Calculated properties

[EAM (force field)] monoclinic FeCo3Ni3 in Cm: cell volume (14 atoms) = 155.1 Å³
[r2SCAN] tetragonal Zr5Ni2Al in I4/mmm: unit-cell volume = 297.9 Å³, number of atoms in the cell = 16
[r2SCAN] In2Ta3S6 in P-62m: cell volume = 233.6 Å³, number of formula units Z = 1
[PBE+D3(BJ)] rhombohedral MoS2: unit cell volume (hexagonal axes, Z = 3) = 154.5 Å³
[r2SCAN+D3(BJ)] monoclinic HfPtS4 in P2/m: cell volume = 122.9 Å³, number of atoms in the cell = 6
[WC] CuAg3 in Pm-3m: unit cell volume = 62.32 Å³, number of atoms in the cell = 4
[PBEsol] tetragonal GeSc2S2Te2 in I-4m2: unit cell volume (14 atoms) = 331.2 Å³
[mBEEF] CoPt2Zn in P4mm: conventional cell volume (Z = 1) = 54.39 Å³
[r2SCAN] orthorhombic SrLaGaO4 in P212121: unit cell volume (Z = 4) = 415.8 Å³, volume per atom = 14.85 Å³
[PBEsol] cubic H8As2ClF in F-43m: unit cell volume = 534.3 Å³, number of atoms in the cell = 48, volume per atom = 11.13 Å³
[r2SCAN+D3(BJ)] triclinic C6H2B2Cl2O4 in P-1: unit cell volume = 204.7 Å³, number of atoms in the cell = 16, volume per atom = 12.79 Å³
[PET-MAD-S 1.6 (machine-learned potential)] monoclinic Sn2Sc2SeTe4 in Cm: unit cell volume = 555.3 Å³, number of formula units Z = 2